First-principles data

* Ba2PdPtH6 (space group I4/mmm): hybrid DFT (HSE06) cell volume 276.0 Å³, number of atoms in the cell 20
* CoIrNi2Cu2 (space group C2/m): DFT (PBEsol) cell volume 137.4 Å³, number of atoms in the cell 12
* TaNbC (space group P3m1): PET-OMAD-S (machine-learned potential) cell volume (Z = 5) 205.7 Å³, volume per atom 13.71 Å³
* SrCaHf2N4 (space group P4mm): r²SCAN+D3(BJ)-ATM cell volume (8 atoms) 128.5 Å³
* TaW7 (space group P-4m2): DFT (r2SCAN) cell volume 131.4 Å³, number of atoms in the cell 8
* MoP (space group P-6m2): HISS cell volume 27.79 Å³, number of atoms in the cell 2
* Co2Ni3 (space group R-3m): MEAM (force field) cell volume (hexagonal axes, 15 atoms) 164.7 Å³
* BaGaAsO (space group P6_3mc): DFT (r2SCAN) cell volume 184.2 Å³, number of formula units Z 2
* Cd2ZnTe3 (space group P3m1): PET-MAD-S 1.6 (machine-learned potential) cell volume (6 atoms) 197.3 Å³, volume per atom 32.89 Å³
* β-cristobalite silica (space group I-42d): PET-MAD-S 1.6+D3(BJ) (machine-learned potential) cell volume (Z = 4) 175.3 Å³, volume per atom 14.61 Å³
* Ba3Sr3Ca (space group C2/m): DFT (r2SCAN) cell volume 1724 Å³, number of formula units Z 4, volume per atom 61.56 Å³
* La8Te3S9 (space group C2): DFT (r2SCAN) cell volume (40 atoms) 1344 Å³
* BaSb2B2O7 (space group R32): DFT (PBEsol) cell volume (hexagonal axes, Z = 3) 492.0 Å³
* Li3BaCd (space group Cm): DFT (r2SCAN) cell volume (Z = 6) 857.4 Å³
* SrSO2 (space group Aea2): DFT (r2SCAN) cell volume 262.0 Å³, number of formula units Z 4
* Ti2FeIr2PdZn2 (space group P-4m2): MACE-MPA-0 (machine-learned potential) (remark: doubtful: it relaxed to a cell whose proportions differ from the given one's by over 8%) cell volume (8 atoms) 113.0 Å³
* NaCuMn4Te6 (space group Cm): DFT (r2SCAN) cell volume 754.6 Å³, number of formula units Z 2
* NiCu6 (space group R-3): DFT (r2SCAN) cell volume (hexagonal axes, Z = 3) 236.3 Å³
* BaBi2S4 (space group Cmcm): DFT (PBEsol) cell volume (28 atoms) 748.0 Å³
* AlB2-type yttrium diboride: DFT (PBEsol) cell volume (3 atoms) 35.49 Å³
* AlB2-type hafnium diboride: HISS cell volume 29.33 Å³, number of atoms in the cell 3, volume per atom 9.775 Å³
* Ti7O11 (space group C2/m): DFT (r2SCAN) cell volume 380.2 Å³, number of atoms in the cell 36
* Ga7P5Sb2 (space group R3m): OFR2 cell volume (hexagonal axes, Z = 3) 934.4 Å³
* silver thiophosphate (space group Pmn2_1): hybrid DFT (HSE06) cell volume (16 atoms) 350.3 Å³
* Cr2NbO6 (space group P2/c): r²SCAN+U cell volume (Z = 8) 823.7 Å³, volume per atom 11.44 Å³
* Ca2SnPCl3 (space group P4/mmm): DFT (r2SCAN) cell volume 189.1 Å³, number of atoms in the cell 7
* Ni9Ge (space group P-1): DFT (r2SCAN) cell volume 107.4 Å³, number of formula units Z 1
* V2MoRu (space group Fm-3m): DFT (PBEsol) cell volume 216.0 Å³, number of formula units Z 4, volume per atom 13.50 Å³
* PaCu2Ga2 (space group P4/nmm): DFT (r2SCAN) cell volume (Z = 2) 166.0 Å³, volume per atom 16.60 Å³
* Sr3Au8Sn3 (space group Pnnm): DFT (r2SCAN) cell volume 653.2 Å³, number of atoms in the cell 28, volume per atom 23.33 Å³
* Be2GeSiN4 (space group Pc): DFT (r2SCAN) cell volume 140.5 Å³, number of atoms in the cell 16
* K2BeO2 (space group P21/c): r²SCAN+rVV10 cell volume 310.6 Å³, number of formula units Z 4, volume per atom 15.53 Å³